DFT results

NaHP2O6 (space group R32, rhombohedral) / MACE-MPA-0 (machine-learned potential) / cell volume (hexagonal axes, 30 atoms): 226.4 Å³ / volume per atom: 7.546 Å³
Cr5Al (space group P4/mmm) / r²SCAN (remark: doubtful) / unit cell volume: 79.29 Å³ / number of atoms in the cell: 6
NaAgXeO2 (space group P-1) / r²SCAN / unit cell volume: 953.6 Å³ / number of atoms in the cell: 40
Mg3ZnSi2O8 (space group P-3m1, trigonal) / rigid-ion Morse (force field) / unit cell volume: 149.4 Å³ / number of formula units Z: 1 / volume per atom: 10.67 Å³
HfTiSi2Ge2 (space group P2, monoclinic) / PBEsol / conventional cell volume: 187.4 Å³ / number of formula units Z: 2
ZrNb3Fe4P4 (space group Pm, monoclinic) / HSE06 / unit-cell volume (Z = 1): 151.5 Å³
Pt2RhSe6 (space group P-31m, trigonal) / r²SCAN / unit cell volume (Z = 1): 187.1 Å³ / volume per atom: 20.79 Å³
InNaO (space group P4/mmm) / WC / unit cell volume: 50.50 Å³ / number of formula units Z: 1
Cu3Sn2S2 (space group R-3m, rhombohedral) / SG4 / volume of the conventional unit cell (hexagonal axes, Z = 3): 355.1 Å³ / volume per atom: 16.91 Å³
CaSbS2F (space group Pca21) / r²SCAN+rVV10 / cell volume V: 417.6 Å³ / number of atoms in the cell: 20
Cu2Fe2S3 (space group Cmcm, orthorhombic) / r²SCAN+rVV10 / volume of the unit cell: 538.7 Å³ / number of atoms in the cell: 28
ZnPdO3 (space group R-3, rhombohedral) / r²SCAN / unit cell volume (hexagonal axes, Z = 6): 317.7 Å³
wurtzite aluminum nitride / r²SCAN / cell volume (Z = 2): 41.61 Å³
Ba2TiSnO6 (space group P4mm, tetragonal) / rigid-ion Morse (force field) (remark: doubtful) / volume of the conventional unit cell: 134.1 Å³ / number of atoms in the cell: 10
Ba3Zn2As4 (space group C2/m, monoclinic) / r²SCAN / unit cell volume: 506.7 Å³ / number of atoms in the cell: 18 / volume per atom: 28.15 Å³
Pr2Y3Pt3 (space group P-421c) / r²SCAN / unit-cell volume (Z = 4): 821.1 Å³